- Zr2PdPtGe2 (space group Pmc21): MACE-MPA-0 (machine-learned potential) volume of the unit cell (12 atoms) 208.3 Å³
- WCuAl (space group No. 74): r2SCAN+rVV10 volume of the unit cell (Z = 4) 158.9 Å³, volume per atom 13.24 Å³
- beta-strontium disilicide (space group No. 141): r2SCAN volume of the unit cell 273.2 Å³, number of atoms in the cell 12
- WSnS3Te (space group No. 11): rVV10 volume of the unit cell (Z = 2) 291.5 Å³